Calculated properties

Within r²SCAN, NbAu2 [P6/mmm] is found to have a volume of the conventional unit cell (Z = 1) of 51.64 Å³ and a volume per atom of 17.21 Å³.

Within r²SCAN, monoclinic lithium ytterbium polyphosphate (LiYbP₄O₁₂) [No. 15] is found to have a volume of the conventional unit cell (Z = 4) of 871.9 Å³ and a volume per atom of 12.11 Å³.

Within GGA-PBE, cubic HgZn₂Pb [No. 216] is found to have a volume of the conventional unit cell (16 atoms) of 370.5 Å³.

rhombohedral Ga₂TeSe [No. 160] was studied in PBE+D3, where its volume of the conventional unit cell (hexagonal axes) equals 340.9 Å³ and its number of formula units Z equals 3.

Within MACE-MPA-0 (machine-learned potential), monoclinic Mg₂Cd₃ZnO₆ [No. 12] is found to have a volume of the conventional unit cell of 280.1 Å³ and a number of formula units Z of 2.

Zr3SSe5 [P3m1] was studied in HSE06+D3(BJ), where its volume of the conventional unit cell equals 210.1 Å³, its number of formula units Z equals 1 and its volume per atom equals 23.34 Å³.

Within r²SCAN, NbSbO5 [C2/c] is found to have a volume of the conventional unit cell (28 atoms) of 342.4 Å³.

orthorhombic HfZrTi₂N₄ [No. 65] was studied in PET-OMAD-S (machine-learned potential), where its volume of the conventional unit cell equals 168.8 Å³ and its number of formula units Z equals 2.